Cd$_{2}$SnGeAs$_{4}$ in I$\bar{4}$
functional: r2SCAN meta-GGA
unit cell volume: 428.7 Å³
number of atoms in the cell: 16
volume per atom: 26.79 Å³

tetragonal ClEuO₄Sb₂ in P4/mmm
functional: r2SCAN meta-GGA
unit cell volume: 127.8 Å³
number of atoms in the cell: 8
volume per atom: 15.98 Å³

VMoP$_{2}$ in P$\bar{3}$m1
functional: MACE-MPA-0 (machine-learned potential)
unit cell volume (4 atoms): 54.81 Å³
volume per atom: 13.70 Å³

PrFeSi$_{3}$ in I4mm
functional: r2SCAN meta-GGA
unit cell volume (10 atoms): 166.4 Å³

YMnRuGe$_{2}$ in F222
functional: HSE06 hybrid DFT
unit cell volume (Z = 4): 352.0 Å³

RbTe$_{4}$ in P2$_{1}$/c
functional: r2SCAN+rVV10
unit cell volume: 778.0 Å³
number of atoms in the cell: 20
volume per atom: 38.90 Å³

ScZr$_{8}$Co$_{9}$Ni$_{3}$Sn$_{9}$ in P31m
functional: r2SCAN meta-GGA
unit cell volume: 527.1 Å³
number of formula units Z: 1

Sn$_{4}$CGe$_{3}$ in P$\bar{4}$m2
functional: PET-OMat-S (machine-learned potential)
unit cell volume: 209.1 Å³
number of formula units Z: 1

RuCuAl$_{2}$ in R3m
functional: r2SCAN meta-GGA
unit cell volume (hexagonal axes): 165.2 Å³
number of formula units Z: 3

MnTiF$_{6}$ in Fm$\bar{3}$m
functional: DFT (PBEsol)
unit cell volume: 493.4 Å³
number of formula units Z: 4

Cd4TeS3 in P-43m
functional: PET-OMAD-S (machine-learned potential)
unit cell volume (8 atoms): 215.2 Å³

Sn$_{2}$Te$_{2}$SeS in Pm
functional: r2SCAN meta-GGA
unit cell volume (6 atoms): 179.7 Å³

Pt2PdSi in Pmc21
functional: DFT (PBE)
remark: doubtful: the cell's symmetry or starting geometry may have kept it from a lower structure
unit cell volume (8 atoms): 122.1 Å³

InAl$_{6}$P$_{7}$ in R3m
functional: DFT (PBEsol)
unit cell volume (hexagonal axes, 42 atoms): 887.2 Å³

MgTiIrGa in F$\bar{4}$3m
functional: SCAN
unit cell volume (Z = 4): 233.5 Å³

KYCu$_{2}$O$_{4}$ in P4/mmm
functional: r2SCAN meta-GGA
unit cell volume (Z = 1): 103.9 Å³

Ti$_{5}$Rh$_{4}$Al in P4/mmm
functional: HSE06 hybrid DFT
unit cell volume: 148.3 Å³
number of atoms in the cell: 10

SnS in I-4
functional: r2SCAN+rVV10
unit cell volume (16 atoms): 446.6 Å³

MoIn$_{4}$ in Im$\bar{3}$m
functional: r2SCAN meta-GGA
unit cell volume: 257.0 Å³
number of atoms in the cell: 10

TaCo in Cmcm
functional: BEEF-vdW
unit cell volume (8 atoms): 115.5 Å³

ZnTaNi$_{2}$ in P4/mmm
functional: HSEsol
unit cell volume: 50.10 Å³
number of atoms in the cell: 4
volume per atom: 12.52 Å³

PtAu$_{2}$ in Cmcm
functional: PET-OMAD-S (machine-learned potential)
unit cell volume (12 atoms): 195.2 Å³
volume per atom: 16.26 Å³

beta-brass (CuZn) in Pm-3m
functional: r2SCAN meta-GGA
unit cell volume: 25.08 Å³
number of formula units Z: 1
volume per atom: 12.54 Å³

S in C2/m
functional: rev-vdW-DF2
unit cell volume (16 atoms): 373.0 Å³